## In4PAs2Sb (No. 25)
GFN1-xTB (tight binding) results
conventional cell volume: 232.3 Å³
number of formula units Z: 1

## tantalum monohydride (No. 129)
DFT-r2SCAN results
conventional cell volume (Z = 2): 40.88 Å³
volume per atom: 10.22 Å³

## vanadium molybdenum nitride VMoN2 (No. 166)
DFT-PBE results
remark: doubtful
conventional cell volume (hexagonal axes, Z = 3): 113.6 Å³

## Sc2GaAl3N6 (Cm)
PET-MAD-S 1.6 (machine-learned potential) results
conventional cell volume (24 atoms): 285.6 Å³